First-principles data

formula, symmetry, case, theory, remark, result
RuCoGa2, P4/mmm, -, PET-OMat-S (machine-learned potential), -, lowest optical phonon at the zone centre (negative if imaginary) 101.4 cm⁻¹
Li8SiO6, P6_3cm, holes, r2SCAN + spin-orbit coupling, "The holes are so heavy that they may hop rather than move in bands, which the calculation assumes", Seebeck coefficient at 600 K (doping 1e+18 per cm³) 860 μV/K; Seebeck coefficient at 600 K (doping 1e+19 per cm³) 662 μV/K; Seebeck coefficient at 600 K (doping 1e+20 per cm³) 464 μV/K; Seebeck coefficient at 600 K (doping 1e+21 per cm³) 266 μV/K
"film of Im-3m W(100) on I-42d SiO2(100), coincidence cell 4", -, -, r2SCAN+rVV10, -, shortest distance across 1.91 Å
LaYIr2Ga4, Amm2, -, r²SCAN, -, mean Bader basin volume (La) 20.9 Å³; mean Bader basin volume (Y) 15.8 Å³; mean Bader basin volume (Ir) 24.5 Å³; mean Bader basin volume (Ga) 17.3 Å³
NiScGaO4, Imma, at a temperature of 600 K, r2SCAN+U, -, frequency below which heat is carried (50%) 75 cm-1; frequency below which heat is carried (90%) 200 cm-1
Nb5Si3B(0001) surface, P6_3/mcm, "outermost layer half a layer of Nb2B, subsurface Nb3Si3", r²SCAN, -, outer atoms move out from slab middle (Nb) -0.12 Å; outer atoms move out from slab middle (B) -0.76 Å
FrBrF2, R-3m, -, r²SCAN, -, volume 32.9 Å³ per atom
LaPtSnH2, P6_3/mmc, -, r²SCAN, -, "electrons per atom (filled shells, La 5d) 2.0; band centre from the Fermi level (filled shells, La 5d) -3.03 eV; electrons per atom (filled shells, La 4f) 0.2; band centre from the Fermi level (filled shells, La 4f) -1.90 eV; electrons per atom (filled shells, Pt 5d) 8.9; band centre from the Fermi level (filled shells, Pt 5d) -3.94 eV"